First-principles data

r²SCAN gives Pa2Ba2O7 (No. 166) a volumetric mass density of 5.44 g/cc, a decomposition energy ΔEd (compound minus competing phases) of 682 meV/atom and a cohesive energy of 6.32 eV atom⁻¹.
r²SCAN predicts that KBaSrIr (P3m1) has a volumetric mass density of 3.94 g/cc, a cohesive energy of 3.02 eV atom⁻¹ and a DOS at EF of 0.63 per eV per atom.
r²SCAN gives AuRa5Li (No. 187) a volumetric mass density of 5.60 g/cc and a cohesive energy of 1.97 eV atom⁻¹.
PBE gives L12 Pd3Pt (Pm-3m) a volumetric mass density of 13.93 g/cc, an average nearest-neighbour interatomic distance of 2.788 angstrom, a length of lattice vector a of 3.943 angstrom, a mean Pt–neighbor distance (12 nearest neighbors) of 2.788 angstrom and a mean Pd–neighbor distance (12 nearest neighbors) of 2.788 angstrom.
PBE predicts that NbNdN2 (No. 227) has a volumetric mass density of 8.27 g/cc and a DOS at EF of 0.41 per eV per atom.
r²SCAN predicts that KIn(CN2)2 (C2/m) has a volumetric mass density of 3.20 g/cc, a decomposition energy ΔEd (compound minus competing phases) of 9 meV/atom and a cohesive energy of 4.97 eV atom⁻¹.
PBE gives AlOF (No. 59) a volumetric mass density of 2.95 g/cc, a decomposition energy ΔEd (compound minus competing phases) of 42 meV/atom and a cohesive energy of 5.75 eV atom⁻¹.
r2SCAN+rVV10 gives Sb2O2S (No. 9) a volumetric mass density of 4.46 g/cc, a decomposition energy ΔEd (compound minus competing phases) of 137 meV/atom and a cohesive energy of 3.81 eV atom⁻¹.
r2SCAN+rVV10 gives Tl2Te3Br (Cmcm) a volumetric mass density of 7.13 g/cc, a decomposition energy ΔEd (compound minus competing phases) of 43 meV/atom, a cohesive energy of 2.65 eV atom⁻¹ and a DOS at EF of 0.28 per eV per atom.
r2SCAN+rVV10 predicts that Na2S (No. 189) has a volumetric mass density of 2.09 g/cc and a cohesive energy of 3.02 eV atom⁻¹. Experimentally, Na2S (Fm-3m) has a density of 1.856 g/cm³ (293 K) and a cohesive energy of 204.7 kcal/mol.
r2SCAN+U predicts that Fe2LiO3 (No. 9) has a volumetric mass density of 4.21 g/cc and a decomposition energy ΔEd (compound minus competing phases) of 27 meV/atom.
r2SCAN+U gives VKTeO6 (No. 11) a volumetric mass density of 3.69 g/cc and a decomposition energy ΔEd (compound minus competing phases) of 78 meV/atom.